HSE06 with spin–orbit coupling run on MgSb₄Se₇ (C2/m) finished: electrical conductivity per relaxation time σ/τ of the undoped material in its most conductive direction at room temperature = 1.9e-05 ×10¹⁸ per Ω m s, electrical conductivity per relaxation time σ/τ of the undoped material in its most conductive direction at 600 K = 0.024 ×10¹⁸ per Ω m s, electrical conductivity per relaxation time σ/τ of the undoped material in its most conductive direction at 900 K = 0.35 ×10¹⁸ per Ω m s, electrical conductivity divided by relaxation time (undoped, second-best conducting axis, 300 K) = 1.2e-05 ×10¹⁸ per Ω m s, electrical conductivity divided by relaxation time (undoped, second-best conducting axis, 600 K) = 0.013 ×10¹⁸ per Ω m s, electrical conductivity divided by relaxation time (undoped, second-best conducting axis, 900 K) = 0.18 ×10¹⁸ per Ω m s